Task: estimate the r2SCAN+rVV10 result for Cs2Cu2Sb2Se5 [P-1].
Answer: E_above_hull 6 meV per atom, E_coh 3.29 eV per atom, crystal density 5.16 g/cc and energy of formation including the spin-orbit interaction -0.654 eV per atom

Task: estimate the r2SCAN+U result for Rb4TlNi3F12 [Im-3m, cubic].
Answer: number of electrons in occupied 4p states per Rb atom 6.0, centre of gravity of the occupied Rb 4p states with respect to the top of the valence band -9.67 eV, number of electrons in occupied 6s states per Tl atom 1.2, centre of gravity of the occupied Tl 6s states with respect to the top of the valence band -3.92 eV, number of electrons in occupied 6p states per Tl atom 0.5 and centre of gravity of the occupied Tl 6p states with respect to the top of the valence band -6.07 eV

Q: What does r2SCAN+rVV10 give for a (20-1)-oriented surface of TeSe2 [C2, monoclinic]?
A: The E_surf is 0.3 J/m^2.

Task: estimate the r2SCAN+rVV10 result for Ba2AuBi [Fm-3m].
Answer: electron DOS effective mass 0.87 m_0, CB effective density of states at 300 K 2e+19 cm⁻³, energy separation to the next conduction band 0.72 eV, hole mass 0.26 m_0, mdh* 1.4 m_0 and valence-band effective DOS at 300 K 4.3e+19 cm⁻³

Q: What does hybrid DFT (HSE06) give for HgAlF5 [Immm, orthorhombic]?
A: The calculated minimum direct band gap is 5.10 eV, the calculated SOC-corrected band gap is 4.77 eV and the calculated smallest same-k valence-to-conduction gap with SOC is 4.94 eV.

Q: What does r2SCAN+rVV10 with HSE06 band edges give for selenium on the antimony site in ScSbSe3 [R3m, rhombohedral] (in the growth limit that most favours this defect) (remark: further charges may be stable)?
A: The defect formation energy at mid-gap is -0.54 eV.

Task: estimate the hybrid DFT (HSE06) result for the complex formed by a vacancy on the boron sublattice and a beryllium substitutional on boron in h-boron nitride (remark: Be_B–v_B(0) can rearrange into a lower defect; Be_B–v_B(0) has rearranged away from the named sites; Be_B–v_B can rearrange into a lower defect).
Answer: acceptor ionization energy (0/-) 1.84 eV and E_CBM - E(0/-) 3.71 eV

Q: What does MS0 give for MgScIrSi [F-43m, cubic]?
A: The directional harmonic mean hole mass ⟨1/mh*⟩⁻¹ is 0.417 m_0.

Task: estimate the DFT (r2SCAN) result for YPd4Si2 [P42/mnm, tetragonal].
Answer: ρλ product along the least favorable axis 17.6 ×10⁻¹⁶ Ω m²

Q: What does DFT (r2SCAN) give for a-Zr50N35Ta10B5 (remark: a learned potential made the glass; some cells are partly ordered; not converged)?
A: The Seebeck coefficient (300 K) is 1.3 μV K⁻¹.

Task: estimate the DFT (r2SCAN) result for TiNi6Zn [P4/mmm, tetragonal].
Answer: R at λ = 450 nm 68 %, R at λ = 550 nm 68 %, R at λ = 633 nm 67 % and R at λ = 650 nm 67 %

Q: What does r2SCAN+rVV10 with HSE06 band edges give for Sn(100) on AlF3(01−12) (rhombohedral trifluoride structure)?
A: The Schottky barrier to the conduction band is 1.41 eV.

Q: What does r2SCAN with HSE06's shift give for a-Nb2O5–La2O3 (61 mol% Nb2O5, 39 mol% La2O3) (remark: a learned potential made the glass)?
A: The calculated optical band gap (Tauc) is 4.579 eV and the refractive index (633 nm) is 2.093.

Task: estimate the DFT (r2SCAN) result for Zr2Pd2Cu2InGa [P-4m2, tetragonal].
Answer: imaginary dielectric function ε2 (interband only) at 3 eV 11 and imaginary dielectric function ε2 (interband only) at 5 eV 14

Q: What does r2SCAN+rVV10 give for Te4S [C2, monoclinic]?
A: The magnetic moment per atom is 0.0 μ_B/atom.

Task: estimate the r2SCAN+rVV10 with HSE06 band edges result for Se vacancy in Li2In2SiSe6 [Cc] (site 4a at 0.2 0.26 0.06, in the growth that favours it most) (remark: further charges may be stable).
Answer: formation energy at the VBM for charge state +2 -0.42 eV, formation energy at the VBM for charge state +1 0.91 eV and formation energy at the VBM for charge state 0 1.19 eV